DFT results

Within DFT-r2SCAN, Ca4PdIn (C2/c) is found to have a ΔE<sub>hull</sub> of 56 meV per atom, a cohesive energy of 2.94 eV/atom, a density of states at the Fermi level of 0.64 per eV per atom, a Sommerfeld constant without mass enhancement of 9.00 mJ/(mol K²) and a calculated density of 3.46 g cm⁻³.

AlPdPt<sub>2</sub> (P4/mbm) was studied in DFT-r2SCAN, where its ΔE<sub>hull</sub> equals 20 meV per atom, its cohesive energy equals 5.46 eV/atom, its density of states at the Fermi level equals 0.71 per eV per atom, its Sommerfeld constant without mass enhancement equals 6.72 mJ/(mol K²), its calculated density equals 14.69 g cm⁻³ and its energy of formation including the spin-orbit interaction equals -0.672 eV/atom.

Au<sub>3</sub>Pd<sub>2</sub>Y (Imm2) was studied in DFT-r2SCAN, where its ΔE<sub>hull</sub> equals 0.0 meV per atom, its cohesive energy equals 4.39 eV/atom, its density of states at the Fermi level equals 0.21 per eV per atom, its Sommerfeld constant without mass enhancement equals 3.00 mJ/(mol K²), its calculated density equals 13.42 g cm⁻³ and its energy of formation including the spin-orbit interaction equals -0.634 eV/atom.

Within DFT-r2SCAN, GePd<sub>5</sub> (C2/m) is found to have a ΔE<sub>hull</sub> of 38 meV per atom, a cohesive energy of 4.34 eV/atom, a density of states at the Fermi level of 0.54 per eV per atom, a Sommerfeld constant without mass enhancement of 7.68 mJ/(mol K²) and a calculated density of 11.21 g cm⁻³.